DFT results

Q: What does r2SCAN+rVV10 give for Ta2Se3 (space group C2/m)?
A: The basal spacing of the crystal is 6.73 Å and the minimum interlayer atom–atom distance is 3.59 Å.

Task: estimate the r2SCAN+rVV10 result for ScTeSe4 (space group C2/m).
Answer: basal spacing of the crystal 6.00 Å and minimum interlayer atom–atom distance 3.37 Å